Calculated properties

Compound  Space group  Method  Result
NaRh(CO3)2  R-3  r²SCAN  electron effective mass mn* (density of states) 19 m₀; Nc at 300 K 2e+21 cm⁻³; energy separation to the next conduction band 0.14 eV; hole effective mass 7.0 m₀; valence-band density-of-states effective mass 16 m₀; effective density of states at the valence band edge at 300 K 1.6e+21 cm⁻³
Ca2InMoO6  C2/m  r2SCAN+U  electron effective mass mn* (density of states) 1.0 m₀; Nc at 300 K 2.5e+19 cm⁻³; energy distance to the next-lowest conduction band with the same spin orientation 0.29 eV; hole effective mass 11 m₀; valence-band density-of-states effective mass 17 m₀; effective density of states at the valence band edge at 300 K 1.7e+21 cm⁻³
Sr2Ca(BO3)2  R-3m  r²SCAN  electron effective mass mn* (density of states) 0.56 m₀; Nc at 300 K 1.1e+19 cm⁻³; energy separation to the next conduction band 1.47 eV; hole effective mass 1.5 m₀; valence-band density-of-states effective mass 2.1 m₀; effective density of states at the valence band edge at 300 K 7.8e+19 cm⁻³
BaAuH2  P21/c  r²SCAN  electron effective mass mn* (density of states) 2.6 m₀; Nc at 300 K 1e+20 cm⁻³; energy separation to the next conduction band 0.00 eV; hole effective mass 0.62 m₀; valence-band density-of-states effective mass 0.72 m₀; effective density of states at the valence band edge at 300 K 1.5e+19 cm⁻³
Pb₂AcPaS₆  R3, No. 146  r2SCAN+rVV10  electron effective mass mn* (density of states) 28 m₀; Nc at 300 K 3.7e+21 cm⁻³; energy separation to the next conduction band 0.13 eV; hole effective mass 1.6 m₀; valence-band density-of-states effective mass 1.5 m₀; effective density of states at the valence band edge at 300 K 4.8e+19 cm⁻³
Cs₃Sr₂PaS₆  C2/m, No. 12  r2SCAN+rVV10  electron effective mass mn* (density of states) 20 m₀; Nc at 300 K 2.2e+21 cm⁻³; energy separation to the next conduction band 0.16 eV; hole effective mass 2.9 m₀; valence-band density-of-states effective mass 5.8 m₀; effective density of states at the valence band edge at 300 K 3.5e+20 cm⁻³
ganomalite (Ca₅Pb₉MnSi₉O₃₃)  -  r2SCAN+U  electron effective mass mn* (density of states) 9.8 m₀; Nc at 300 K 7.7e+20 cm⁻³; energy distance to the next-lowest conduction band with the same spin orientation 0.26 eV; opposite-spin CB edge relative to the overall CB minimum 0.01 eV; hole effective mass 45 m₀; valence-band density-of-states effective mass 10 m₀
Li₄AgCl₅  P3m1, No. 156  r²SCAN  electron effective mass mn* (density of states) 0.82 m₀; Nc at 300 K 1.9e+19 cm⁻³; energy separation to the next conduction band 0.66 eV; hole effective mass 4.4 m₀; valence-band density-of-states effective mass 3.8 m₀; effective density of states at the valence band edge at 300 K 1.9e+20 cm⁻³